DFT results

formula & symmetry & functional & result \\
\hline
V$_5$Co & Cmmm, no. 65 & r²SCAN with spin–orbit coupling & orbital moments (spins along b, Co) 0.040 μB; orbital moments (spins along a, Co) 0.038 μB \\
gamma-MnS & P63mc & r²SCAN and HSE06 & elastic constant (C11) 82.4 GPa; elastic constant (C12) 47.6 GPa; elastic constant (C13) 46.0 GPa; elastic constant (C33) 98.6 GPa; elastic constant (C44) 15.3 GPa \\